First-principles data

hexagonal Hf4C2AsP (No. 187)
functional: DFT (r2SCAN)
field gradient Vzz (P): -0.21 ×10²¹ V/m²
field gradient's asymmetry (P): 0.00

HfZrO4 (Pc), F on O's site next to a vacancy of Zr, an ordered alloy
functional: hybrid DFT (HSE06)
remark: F_O–v_Zr can rearrange into a lower defect
net spin moment (charge -1): 0 μB
net spin moment (charge -3): 0 μB

HfP2 (Pnma), holes
functional: r²SCAN+SOC
remark: The undoped crystal's own electrons and holes change the coefficient by 10 μV/K or more up to 10²¹ per cm³ at 300 K, up to 10²¹ at 600 K and up to 10²¹ at 900 K, and the second set's often at heavier doping and lower temperature too. Those values, of which some even have their sign reversed, hang on the overlap, and on giving electrons and holes the same relaxation time. r2SCAN can close a real gap. HSE06 gives these bands no gap
highest power factor over relaxation time (300 K): 0.011 ×10¹⁰ W/(m K² s)
highest power factor over relaxation time (600 K): 0.19 ×10¹⁰ W/(m K² s)
highest power factor over relaxation time (900 K): 0.56 ×10¹⁰ W/(m K² s)

HfZrMo4 (F-43m), on the lattice of HfZrCo4
functional: DFT (r2SCAN)
mean distance to the nearest neighbour: 2.549 Å
mean distance from the Mo site to its 6 nearest neighbours: 2.411 Å

orthorhombic Ir5In3 (No. 65)
functional: DFT (r2SCAN)
nearest neighbours (Ir–In): 2.73 Å
nearest neighbours (Ir–Ir): 2.80 Å

monoclinic Pd2OF3 (No. 6)
functional: PBEsol+U
largest shear thickness coupling k2: 0.5 %
largest clamped film e31f: 0.20 C/m²
largest harvesting figure: 0.33 GPa

triclinic Co5RhIr4 (No. 2)
functional: DFT (r2SCAN)
field gradient Vzz (Rh): 3.92 ×10²¹ V/m²
field gradient's asymmetry (Rh): 0.01

monoclinic MgY3Ni8 (No. 8), point defect V(Y)× (next to 3 Mg, 12 Ni and 1 Y), pure-element reservoirs, 36-atom supercell
functional: BEEF-vdW
remark: doubtful: it includes the strain energy of another functional's geometry
formation energy: 2.0 eV

Tl2CdBr2F2 (I4/mmm)
functional: r²SCAN+rVV10
distance to the next valence band: 0.05 eV

tetragonal Ti4MoPd (No. 123)
functional: MACE-MPA-0 (machine-learned potential)
formation energy: -0.3 eV/atom

tetragonal TaV2Mo (No. 123)
functional: DFT (r2SCAN)
permittivity at 633 nm (ε1): 3.1
permittivity at 633 nm (ε2): 25

tetragonal Sr2Rh6P5 (No. 139)
functional: DFT (r2SCAN)
volume: 17 Å³/atom